crystal & space group & method & result \\
\hline
HfZr2C2 & C2/c & r2SCAN & bulk modulus 170 GPa \\
Y8S7 & Fm-3m & r2SCAN & interband ε2 (3 eV) 2.6; interband ε2 (5 eV) 2.7 \\